DFT results

With r²SCAN+rVV10, we obtain for Al1 Fe1 Sb6 in C2/m, #12 a Fe 3d PDOS at EF (states/eV/Fe atom) of 0.94, an Al 3p PDOS at EF (states/eV/Al atom) of 0.075, a Sb 5s PDOS at EF (states/eV/Sb atom) of 0.021 and a Sb 5p PDOS at EF (states/eV/Sb atom) of 0.24.
With DFT-r2SCAN, we obtain for Pd4 Y2 Zn5 in Fmmm, #69 an Y 4d PDOS at EF (states/eV/Y atom) of 1.11, a Pd 4d PDOS at EF (states/eV/Pd atom) of 0.13 and a Zn 3d PDOS at EF (states/eV/Zn atom) of 0.010.
Calculations on Au2 Sr1 Te2 in P3̄m1, #164 with r²SCAN+rVV10 yield a Sr 4d PDOS at EF (states/eV/Sr atom) of 0.006, an Au 5d PDOS at EF (states/eV/Au atom) of 0.019, a Te 5s PDOS at EF (states/eV/Te atom) of 0.003 and a Te 5p PDOS at EF (states/eV/Te atom) of 0.050.
With r²SCAN+rVV10, we obtain for Ba2 Bi3 P2 Sr5 in I4/mmm, #139 a Ba 5d PDOS at EF (states/eV/Ba atom) of 0.14, a Sr 4d PDOS at EF (states/eV/Sr atom) of 0.12, a Bi 6s PDOS at EF (states/eV/Bi atom) of 0.003, a Bi 6p PDOS at EF (states/eV/Bi atom) of 0.82 and a P 3p PDOS at EF (states/eV/P atom) of 0.39.
Calculations on Al2 Ge2 In1 Rh1 Sc3 in Amm2, #38 with DFT-r2SCAN yield a Sc 3d PDOS at EF (states/eV/Sc atom) of 0.60, a Rh 4d PDOS at EF (states/eV/Rh atom) of 0.26, an In 5s PDOS at EF (states/eV/In atom) of 0.012, an In 5p PDOS at EF (states/eV/In atom) of 0.19, an Al 3p PDOS at EF (states/eV/Al atom) of 0.15 and a Ge 4s PDOS at EF (states/eV/Ge atom) of 0.014.
With DFT-r2SCAN, we obtain for ordered Ta₀.₅Nb₀.₅Au in Pmma, #51 a Ta 5d PDOS at EF (states/eV/Ta atom) of 0.82, a Nb 4d PDOS at EF (states/eV/Nb atom) of 0.85 and an Au 5d PDOS at EF (states/eV/Au atom) of 0.12.
Calculations on SrLaMnTiO6 in P2/c with r²SCAN+U yield a Sr 4d PDOS at EF (states/eV/Sr atom) of 0.001, a La 5d PDOS at EF (states/eV/La atom) of 0.004, a La 4f PDOS at EF (states/eV/La atom) of 0.002, a Mn 3d PDOS at EF (states/eV/Mn atom) of 0.27, a Ti 3d PDOS at EF (states/eV/Ti atom) of 0.021 and an O 2p PDOS at EF (states/eV/O atom) of 0.032.
Calculations on Ba1 Cu1 Mn1 S3 in Cmcm, #63 with DFT-r2SCAN yield a Ba 5d PDOS at EF (states/eV/Ba atom) of 0.099, a Cu 3d PDOS at EF (states/eV/Cu atom) of 0.57, a Mn 3d PDOS at EF (states/eV/Mn atom) of 0.40 and a S 3p PDOS at EF (states/eV/S atom) of 0.52.
With DFT-r2SCAN, we obtain for Ga2 Pt3 S2 in R3̄m, #166 a Pt 5d PDOS at EF (states/eV/Pt atom) of 0.33, a Ga 4s PDOS at EF (states/eV/Ga atom) of 0.18, a Ga 4p PDOS at EF (states/eV/Ga atom) of 0.14 and a S 3p PDOS at EF (states/eV/S atom) of 0.24.
With DFT-r2SCAN, we obtain for C3 S6 Ta6 Ti1 in C2/m, #12 a Ti 3d PDOS at EF (states/eV/Ti atom) of 1.75, a Ta 5d PDOS at EF (states/eV/Ta atom) of 0.39, a C 2p PDOS at EF (states/eV/C atom) of 0.061 and a S 3p PDOS at EF (states/eV/S atom) of 0.10.
With r²SCAN+rVV10, we obtain for La4GeBiS2 in P2/m a La 5d PDOS at EF (states/eV/La atom) of 0.44, a La 4f PDOS at EF (states/eV/La atom) of 0.071, a Ge 4s PDOS at EF (states/eV/Ge atom) of 0.001, a Ge 4p PDOS at EF (states/eV/Ge atom) of 0.15, a Bi 6s PDOS at EF (states/eV/Bi atom) of 0.001 and a Bi 6p PDOS at EF (states/eV/Bi atom) of 0.098.
With DFT-r2SCAN, we obtain for Ca2CoSi2 in C2/m a Ca 3d PDOS at EF (states/eV/Ca atom) of 0.29, a Co 3d PDOS at EF (states/eV/Co atom) of 0.79 and a Si 3p PDOS at EF (states/eV/Si atom) of 0.31.
Calculations on Mg1 O1 Sc1 Y2 in P4/mmm, #123 with DFT-r2SCAN yield an Y 4d PDOS at EF (states/eV/Y atom) of 1.07, a Sc 3d PDOS at EF (states/eV/Sc atom) of 1.19 and an O 2p PDOS at EF (states/eV/O atom) of 0.034.
Calculations on Au6 Pd5 Ti1 in Cmmm, #65 with DFT-r2SCAN yield a Ti 3d PDOS at EF (states/eV/Ti atom) of 1.18, a Pd 4d PDOS at EF (states/eV/Pd atom) of 0.41 and an Au 5d PDOS at EF (states/eV/Au atom) of 0.12.
Calculations on P3 V5 in P6₃/mcm, #193 with DFT-r2SCAN yield a V 3d PDOS at EF (states/eV/V atom) of 1.13 and a P 3p PDOS at EF (states/eV/P atom) of 0.078.
With DFT-r2SCAN, we obtain for Al1 N1 Ti3 in Cmcm, #63 a Ti 3d PDOS at EF (states/eV/Ti atom) of 0.81, an Al 3p PDOS at EF (states/eV/Al atom) of 0.16 and a N 2p PDOS at EF (states/eV/N atom) of 0.036.
Calculations on MgRh2ZnGa2 in P-3m1 with DFT-r2SCAN yield a Rh 4d PDOS at EF (states/eV/Rh atom) of 0.45, a Zn 3d PDOS at EF (states/eV/Zn atom) of 0.011, a Ga 4s PDOS at EF (states/eV/Ga atom) of 0.072 and a Ga 4p PDOS at EF (states/eV/Ga atom) of 0.32.
Calculations on ordered Ta₀.₂Nb₀.₈Mn in P4/mmm, #123 with DFT-r2SCAN yield a Ta 5d PDOS at EF (states/eV/Ta atom) of 0.14, a Nb 4d PDOS at EF (states/eV/Nb atom) of 0.18 and a Mn 3d PDOS at EF (states/eV/Mn atom) of 0.28.
With DFT-r2SCAN, we obtain for In3 La3 Pt2 in P6̄2m, #189 a La 5d PDOS at EF (states/eV/La atom) of 0.73, a La 4f PDOS at EF (states/eV/La atom) of 0.11, a Pt 5d PDOS at EF (states/eV/Pt atom) of 0.15, an In 5s PDOS at EF (states/eV/In atom) of 0.040 and an In 5p PDOS at EF (states/eV/In atom) of 0.61.
With DFT-r2SCAN, we obtain for C4 Co1 Sc3 in Immm, #71 a Sc 3d PDOS at EF (states/eV/Sc atom) of 0.26, a Co 3d PDOS at EF (states/eV/Co atom) of 0.61 and a C 2p PDOS at EF (states/eV/C atom) of 0.15.
Calculations on Ba3Zn2Sn3 in Cmcm with DFT-r2SCAN yield a Ba 5d PDOS at EF (states/eV/Ba atom) of 0.80, a Zn 3d PDOS at EF (states/eV/Zn atom) of 0.006, a Sn 5s PDOS at EF (states/eV/Sn atom) of 0.017 and a Sn 5p PDOS at EF (states/eV/Sn atom) of 0.30.
With DFT-r2SCAN, we obtain for Ba4 In3 Pt2 in C2/m, #12 a Ba 5d PDOS at EF (states/eV/Ba atom) of 0.49, a Pt 5d PDOS at EF (states/eV/Pt atom) of 0.18, an In 5s PDOS at EF (states/eV/In atom) of 0.037 and an In 5p PDOS at EF (states/eV/In atom) of 0.50.
Calculations on Ni1 Sb1 Sr1 in P6̄m2, #187 with r²SCAN+rVV10 yield a Sr 4d PDOS at EF (states/eV/Sr atom) of 0.30, a Ni 3d PDOS at EF (states/eV/Ni atom) of 1.00, a Sb 5s PDOS at EF (states/eV/Sb atom) of 0.019 and a Sb 5p PDOS at EF (states/eV/Sb atom) of 0.57.
Calculations on Bi1 C1 Sc3 in Cmmm, #65 with DFT-r2SCAN yield a Sc 3d PDOS at EF (states/eV/Sc atom) of 0.72, a C 2p PDOS at EF (states/eV/C atom) of 0.056, a Bi 6s PDOS at EF (states/eV/Bi atom) of 0.012 and a Bi 6p PDOS at EF (states/eV/Bi atom) of 0.074.
Calculations on Au2 Rh1 Zr1 in I4/mmm, #139 with DFT-r2SCAN yield a Zr 4d PDOS at EF (states/eV/Zr atom) of 0.42, a Rh 4d PDOS at EF (states/eV/Rh atom) of 0.22 and an Au 5d PDOS at EF (states/eV/Au atom) of 0.057.
With DFT-r2SCAN, we obtain for Al1 Au4 Y2 Zn3 in P4̄m2, #115 an Y 4d PDOS at EF (states/eV/Y atom) of 1.02, an Au 5d PDOS at EF (states/eV/Au atom) of 0.079, a Zn 3d PDOS at EF (states/eV/Zn atom) of 0.011 and an Al 3p PDOS at EF (states/eV/Al atom) of 0.63.
Calculations on Cu1 Mg1 Zr2 in P4mm, #99 with DFT-r2SCAN yield a Zr 4d PDOS at EF (states/eV/Zr atom) of 0.54 and a Cu 3d PDOS at EF (states/eV/Cu atom) of 0.060.
With DFT-r2SCAN, we obtain for B2 Nb1 Ru5 Sc2 in P4/mbm, #127 a Sc 3d PDOS at EF (states/eV/Sc atom) of 0.37, a Nb 4d PDOS at EF (states/eV/Nb atom) of 0.43, a Ru 4d PDOS at EF (states/eV/Ru atom) of 0.73 and a B 2p PDOS at EF (states/eV/B atom) of 0.21.
Calculations on Ge1 In1 Pt2 Sr1 in P2₁/m, #11 with DFT-r2SCAN yield a Sr 4d PDOS at EF (states/eV/Sr atom) of 0.43, a Pt 5d PDOS at EF (states/eV/Pt atom) of 0.29, an In 5s PDOS at EF (states/eV/In atom) of 0.051, an In 5p PDOS at EF (states/eV/In atom) of 0.56, a Ge 4s PDOS at EF (states/eV/Ge atom) of 0.067 and a Ge 4p PDOS at EF (states/eV/Ge atom) of 0.45.
With DFT-r2SCAN, we obtain for Al1 B4 Mo1 in Immm, #71 a Mo 4d PDOS at EF (states/eV/Mo atom) of 1.03, an Al 3p PDOS at EF (states/eV/Al atom) of 0.036 and a B 2p PDOS at EF (states/eV/B atom) of 0.10.
With DFT-r2SCAN, we obtain for AgAl7 in P-1 an Ag 4d PDOS at EF (states/eV/Ag atom) of 0.091 and an Al 3p PDOS at EF (states/eV/Al atom) of 0.24.
Calculations on Si1 Sn1 Sr1 in C2/m, #12 with DFT-r2SCAN yield a Sr 4d PDOS at EF (states/eV/Sr atom) of 0.10, a Sn 5s PDOS at EF (states/eV/Sn atom) of 0.035, a Sn 5p PDOS at EF (states/eV/Sn atom) of 0.092 and a Si 3p PDOS at EF (states/eV/Si atom) of 0.065.